Simulation summary

r2SCAN with HSE06 band edges gives the Li_i defect in ferroelectric orthorhombic ZrO2 (in the growth that favours it most) (remark: further charges may be stable) a charge-state +1 formation energy (E_F at the VB maximum) of -2.81 eV and a charge-state 0 formation energy (E_F at the VB maximum) of 1.98 eV.
r2SCAN with HSE06 band edges predicts that the V_Ga defect in chalcopyrite GaAlP2 (in the growth that favours it most) (remark: further charges may be stable) has a charge-state +3 formation energy (E_F at the VB maximum) of 1.50 eV, a charge-state +2 formation energy (E_F at the VB maximum) of 2.13 eV, a charge-state +1 formation energy (E_F at the VB maximum) of 2.62 eV, a charge-state 0 formation energy (E_F at the VB maximum) of 4.14 eV, a charge-state -1 formation energy (E_F at the VB maximum) of 4.68 eV and a charge-state -2 formation energy (E_F at the VB maximum) of 5.84 eV.
r2SCAN+rVV10 with HSE06 band edges predicts that the O_Se defect in clausthalite (PbSe) (in the growth that favours it most) has a charge-state 0 formation energy (E_F at the VB maximum) of 0.91 eV.
r2SCAN with HSE06 band edges predicts that the O_F defect in monoclinic Li2B6O9F2 (Cc) (site 4a at 0.27 0.36 0.15, in the growth that favours it most) has a charge-state 0 formation energy (E_F at the VB maximum) of 2.18 eV and a charge-state -1 formation energy (E_F at the VB maximum) of 4.64 eV.
r2SCAN+rVV10 with HSE06 band edges gives the V_B defect in r-BS (R-3m) (in the growth that favours it most) (remark: further charges may be stable) a charge-state 0 formation energy (E_F at the VB maximum) of 2.52 eV, a charge-state -1 formation energy (E_F at the VB maximum) of 2.73 eV and a charge-state -2 formation energy (E_F at the VB maximum) of 5.30 eV.
r2SCAN+rVV10 with HSE06 band edges predicts that the Pb_Tl defect in rhombohedral TlLuTe2 (R-3m) (in the growth that favours it most) (remark: further charges may be stable) has a charge-state +1 formation energy (E_F at the VB maximum) of 0.42 eV.
r2SCAN with HSE06 band edges gives the V_S defect in marcasite FeS2 (in the growth that favours it most) a charge-state +1 formation energy (E_F at the VB maximum) of 2.10 eV, a charge-state 0 formation energy (E_F at the VB maximum) of 2.87 eV, a charge-state -1 formation energy (E_F at the VB maximum) of 4.11 eV and a charge-state -2 formation energy (E_F at the VB maximum) of 5.62 eV.
r2SCAN+rVV10 with HSE06 band edges gives the N_Te defect in orthorhombic Cs2Te2 (Pbam) (in the growth that favours it most) a charge-state +1 formation energy (E_F at the VB maximum) of 3.61 eV, a charge-state 0 formation energy (E_F at the VB maximum) of 3.97 eV and a charge-state -1 formation energy (E_F at the VB maximum) of 5.18 eV.
r2SCAN with HSE06 band edges predicts that interstitial Li in WO3 (Pbcn) (in the growth that favours it most) has a charge-state +1 formation energy (E_F at the VB maximum) of -2.65 eV and a charge-state 0 formation energy (E_F at the VB maximum) of 0.22 eV.
r2SCAN with HSE06 band edges predicts that the Li_Sr defect in monoclinic Sr2TiO(PO4)2 (Cc) (site 4a at 0 0.38 0.5, in the growth that favours it most) (remark: further charges may be stable) has a charge-state 0 formation energy (E_F at the VB maximum) of 2.04 eV and a charge-state -1 formation energy (E_F at the VB maximum) of 3.41 eV.
r2SCAN with HSE06 band edges gives Li on Hg's site in Hg2(AsO4)F (C2/c) (site 8f at 0.15 0.39 0.84, in equilibrium with the phases into which the crystal would decompose) (remark: further charges may be stable) a charge-state 0 formation energy (E_F at the VB maximum) of 1.82 eV and a charge-state -1 formation energy (E_F at the VB maximum) of 2.55 eV.
r2SCAN with HSE06 band edges predicts that the Sr_Ba defect in monoclinic Ba5SrO6 (C2/m) (site 4g at 0 0.34 0, in the growth that favours it most) has a charge-state 0 formation energy (E_F at the VB maximum) of -0.05 eV.
r2SCAN with HSE06 band edges predicts that the N_O defect in orthorhombic Li4GeO4 (Cmcm) (site 8f at 0 0.2 0.51, in the growth that favours it most) has a charge-state +1 formation energy (E_F at the VB maximum) of 1.18 eV, a charge-state 0 formation energy (E_F at the VB maximum) of 2.60 eV and a charge-state -1 formation energy (E_F at the VB maximum) of 5.79 eV.
r2SCAN with HSE06 band edges gives the O_i defect in rhombohedral K3MnCrO8 (R3m) (in equilibrium with the phases into which the crystal would decompose) a charge-state +2 formation energy (E_F at the VB maximum) of 0.31 eV, a charge-state +1 formation energy (E_F at the VB maximum) of 0.17 eV, a charge-state 0 formation energy (E_F at the VB maximum) of 1.06 eV and a charge-state -1 formation energy (E_F at the VB maximum) of 3.73 eV.
r2SCAN with HSE06 band edges predicts that Ti vacancy in Ti2Ru3As2 (R3m) (site 3a at 0 0 0.49, in the growth that favours it most) has a charge-state -4 formation energy (E_F at the VB maximum) of 2.61 eV.
r2SCAN with HSE06 band edges gives the Hg_Na defect in tetragonal Na2HgO2 (I4/mmm) (in the growth that favours it most) a charge-state -1 formation energy (E_F at the VB maximum) of 3.85 eV.